DFT results

Q: What does r2SCAN+rVV10 give for silver(II) fluorosulfate (#2)?
A: The mean electron mass is 11.00 m_e.

Q: What does r²SCAN give for Zr<sub>3</sub>MnOs<sub>2</sub> (#123)?
A: The volume is 17.9 Å³/atom.

Q: What does r2SCAN+rVV10 give for the (110) surface of Ga2SbAs (I-42d)?
A: The surface ionization energy is 4.93 eV.

Q: What does r²SCAN give for a barium orthovanadate(10-11) slab (#166)?
A: The surface energy is 0.66 J/m2.

Task: estimate the HSE06 result for SbB<sub>7</sub>P<sub>6</sub>As<sub>2</sub> (#156).
Answer: calculated band gap 0.00 eV

Q: What does HSE06 give for In on Cd's site in CdAlAsSe (R3m)?
A: The transition level above valence band (+1/0) is 1.99 eV and the transition level below conduction band (+1/0) is 0.02 eV.

Q: What does r²SCAN give for a (10-10)-oriented film of ZrNi<sub>2</sub>Si (about 10 Å thick (on the ordered crystal's own axes), with Pd for the outermost Ni)?
A: The density of states within about 0.2 eV of the Fermi level is 0.681 states/eV per atom.

Q: What does HSE06, on the structure from r2SCAN give for Ba2InUS6 (P21/c)?
A: The electronic permittivity is 6.31.